Computed values

| Formula | Symmetry | Theory | in-plane strain ε at the optimal symmetry-retaining epitaxial match with diamond(001) [%] | Minimal coincident interface area with diamond(001) within 2% mismatch [Å²] | Epitaxial strain on diamond (001) (best simple symmetry-preserving lattice match) [%] | Misfit strain for the best simple match to diamond(001) [%] |
|---|---|---|---|---|---|---|
| ZrTa₂N | P4/nmm, tetragonal | r2SCAN | 7.1 | 57 | 7.1 | 7.1 |